First-principles data

1. MgPdZn (Amm2): PBEsol conventional cell volume 181.2 Å³, number of atoms in the cell 12
2. TiV2NbO8 (Immm): PBEsol cell volume V 249.9 Å³, number of formula units Z 2
3. β1-Cu3Al (Fm-3m): r²SCAN cell volume (16 atoms) 193.3 Å³
4. CuAl2-type CuIn2 (I4/mcm): r²SCAN unit cell volume 233.9 Å³, number of atoms in the cell 12
5. wurtzite SiGe: LDA volume of the unit cell 84.20 Å³, number of formula units Z 2
6. PdNiGe (P4/nmm): LDA volume of the unit cell (6 atoms) 77.74 Å³, volume per atom 12.96 Å³
7. RbLaIn2Cl6 (R3): r2SCAN+rVV10+SOC (remark: doubtful: it relaxed to a cell whose proportions differ from the given one's by over 8%) unit cell volume (hexagonal axes) 981.6 Å³, number of formula units Z 3
8. α-quartz germanium(IV) oxide (P3_121): PET-OMAD-S (machine-learned potential) unit cell volume 122.4 Å³, number of atoms in the cell 9
9. Au3SnBiSb (Cmcm): r2SCAN-L cell volume 591.2 Å³, number of atoms in the cell 24
10. ZrSnC2 (P3m1): LDA cell volume 63.46 Å³, number of atoms in the cell 4
11. AlSiP (P3m1): r2SCAN+rVV10 cell volume V (12 atoms) 244.7 Å³
12. NbInSb (Fddd): r²SCAN unit-cell volume 1079 Å³, number of atoms in the cell 48
13. monoclinic tungstia (P2_1/c): PBE volume of the conventional unit cell 459.3 Å³, number of formula units Z 8
14. SbSeBr (Pnma): r2SCAN+D4 unit cell volume 352.3 Å³, number of formula units Z 4
15. hexagonal gallium monosulfide: LDA volume of the unit cell 165.4 Å³, number of atoms in the cell 8
16. Cu3Au3Nb2Se8 (R3m): r²SCAN volume of the conventional unit cell (hexagonal axes, 48 atoms) 1210 Å³